formula  symmetry  functional  theoretical energy band gap [eV]
LaLuNSeF  C2/m  r2SCAN+SOC  1.72
Mg2ZrSe4  Cmmm  r2SCAN+rVV10  1.11
Sr₆CaAl₄O₁₂Te  P4/mmm  hybrid DFT (HSE06)  1.50
magnesium metavanadate (MgV₂O₆)  P-31m  GW (G₀W₀@r2SCAN)  2.78